Compound, Space group, System, Theory, Remark, Result
Rh5Zn4Sn, P4/mmm, -, DFT (r2SCAN), -, mean Bader basin volume (Rh) 16.5 Å³; mean Bader basin volume (Zn) 10.7 Å³; mean Bader basin volume (Sn) 14.0 Å³
trigonal KNaPuCl₆, P3̄1c, -, r2SCAN+U, -, energy above hull 1 meV/atom; density 3.01 g/cm³
FeSe2, Pa-3, -, r2SCAN + SOC, "The undoped crystal's own electrons and holes change the coefficient by 10 μV/K or more up to 10¹⁸ per cm³ at 300 K, up to 10²⁰ at 600 K and up to 10²¹ at 900 K, and the second set's often at heavier doping and lower temperature too. Those values, of which some even have their sign reversed, hang on the gap, and on giving electrons and holes the same relaxation time. r2SCAN usually makes a gap too narrow. HSE06 gives these bands a gap of 1.55 eV; The holes are so heavy that they may hop rather than move in bands, which the calculation assumes", undoped carriers of each sign (300 K) 1.6e+16 per cm³; undoped carriers of each sign (600 K) 3.8e+18 per cm³; undoped carriers of each sign (900 K) 2.8e+19 per cm³
tetragonal TiNb₄C₄, I4/m, "(001) face, film 6.7 angstroms in thickness", DFT (PBEsol), -, surface energy 1.97 J/m²
Hf4Mo2Ga3C3, C2/c, -, DFT (r2SCAN), -, field gradient Vzz (Mo) 1.05 ×10²¹ V/m²; field gradient's asymmetry (Mo) 0.69; quadrupole coupling size (Mo) 0.559 MHz; highest NQR line (Mo) 0.156 MHz
triclinic CuMnO₃, P1̄, -, r2SCAN+U, -, mean phonon frequency 389 cm-1; Debye temperature of the mean phonon frequency 746 K; widest phonon gap 31 cm-1; zero point energy 72.4 meV/atom; isochoric specific heat at 298 K 0.552 J/(g K)
K2Cu3(SeO3)4, P-1, -, r2SCAN and HSE06, -, strongest infrared line 688 cm-1; strongest infrared line's intensity 2148 km/mol; total infrared intensity 8105 km/mol; highest polar longitudinal frequency 886 cm-1
tetragonal ScAgBi₂, P4/mmm, -, DFT (r2SCAN), -, field gradient Vzz (Sc) -0.40 ×10²¹ V/m²; field gradient's asymmetry (Sc) 0.00; quadrupole coupling size (Sc) 2.15 MHz; highest NQR line (Sc) 0.461 MHz; field gradient Vzz (Ag) 1.27 ×10²¹ V/m²; field gradient's asymmetry (Ag) 0.00
rhombohedral Ba₄SrHf₅O₁₅, R3̄m, -, DFT (r2SCAN), -, shear modulus 108 GPa; Young's modulus 268 GPa
monoclinic Ti₂NbWCo₄Al₄, Cm, -, rSCAN, -, density of states within about 0.4 eV of the Fermi level 0.635 states/eV per atom
orthorhombic YSb₃, Pmm2, -, r2SCAN+rVV10, -, "electrons per atom (filled shells, Y 4d) 1.9; band centre from the Fermi level (filled shells, Y 4d) -2.76 eV; electrons per atom (filled shells, Sb 5s) 1.7; band centre from the Fermi level (filled shells, Sb 5s) -9.26 eV; electrons per atom (filled shells, Sb 5p) 3.4; band centre from the Fermi level (filled shells, Sb 5p) -2.78 eV"
tetragonal BiOS, I4/mmm, -, r2SCAN+rVV10, elastically unstable, elastic constant (C11) 155 GPa; elastic constant (C12) 89.4 GPa; elastic constant (C13) 41.5 GPa; elastic constant (C33) 124 GPa; elastic constant (C44) -3.7 GPa; elastic constant (C66) 73.7 GPa
monoclinic dimagnesium tricarbide, C2/m, -, DFT (r2SCAN), -, strongest Raman line 1218 cm-1; strongest Raman line percent of area 47; strongest Raman line efficiency 1300 ×10⁻⁹ per cm per sr; total Raman efficiency 2800 ×10⁻⁹ per cm per sr; mean electronic permittivity 6.48
BaCu2Si3, Cmcm, -, DFT (r2SCAN), -, colour CIELAB (L*) 75; colour CIELAB (a*) 1; colour CIELAB (b*) 3; colour CIELAB (C*) 3
monoclinic RbFeTe₂, C2/c, -, optB86b-vdW+U, -, largest spin moment on one atom 3.551 μB
hexagonal Ba₂Zn₂Sb₂O, P6₃/mmc, holes in the valence band, HSE06 + SOC, -, Seebeck coefficient at 900 K (doping 1e+18 per cm³) 433 μV/K; Seebeck coefficient at 900 K (doping 1e+19 per cm³) 307 μV/K; Seebeck coefficient at 900 K (doping 1e+20 per cm³) 153 μV/K